| crystal | symmetry | method | result |
|---|---|---|---|
| RbAlF₄ | P4/mmm | r²SCAN | centre of the filled Rb p states -6.80 eV |
| Rb3LaF6 | P21/c | r²SCAN | centre of the filled Rb p states -6.91 eV; height of the F p band's lower edge above the Rb p band's upper edge 5.31 eV |